HfV (#187); PET-OMat-S (machine-learned potential); cell volume: 36.64 Å³; number of atoms in the cell: 2
ZrAuIn (P63/mmc); r²SCAN; cell volume (Z = 2): 122.7 Å³
Cd2NbSbO7 (#46); r²SCAN; cell volume: 556.2 Å³; number of formula units Z: 4; volume per atom: 12.64 Å³
AlO (#139); MACE-MPA-0+D3(BJ) (machine-learned potential); cell volume: 98.76 Å³; number of formula units Z: 4
Sr2GeTe2F2 (#115); PBEsol+SOC; cell volume: 177.8 Å³; number of formula units Z: 1
TiMnSi (#189); r²SCAN; cell volume (9 atoms): 128.5 Å³; volume per atom: 14.28 Å³
Mg3ZnS2Se2 (#139); PET-MAD-S 1.6 (machine-learned potential); cell volume: 299.7 Å³; number of formula units Z: 2
Ra4CuO5 (#71); r2SCAN+rVV10; cell volume: 402.4 Å³; number of formula units Z: 2
La6PuO12 (#148); r²SCAN; cell volume (hexagonal axes): 945.1 Å³; number of formula units Z: 3; volume per atom: 16.58 Å³
Hg2In2Te (#166); optB86b-vdW; cell volume (hexagonal axes, 15 atoms): 439.3 Å³
Hf3TiO8 (#25); SevenNet-0 (machine-learned potential); cell volume: 293.3 Å³; number of formula units Z: 2; volume per atom: 12.22 Å³
scheelite LaNbO4; PET-MAD-S 1.6+D3(BJ) (machine-learned potential); cell volume (Z = 4): 335.1 Å³
Ca2Sc2O5 (#63); r²SCAN; cell volume (Z = 4): 445.7 Å³; volume per atom: 12.38 Å³
CdZnF4 (#65); PET-MAD-S 1.6+D3(BJ) (machine-learned potential); cell volume: 158.7 Å³; number of atoms in the cell: 12
Tl4MnS3 (#156); r²SCAN; cell volume: 473.9 Å³; number of atoms in the cell: 16
LiCuBe4 (P63mc); r²SCAN; cell volume (Z = 2): 109.8 Å³; volume per atom: 9.150 Å³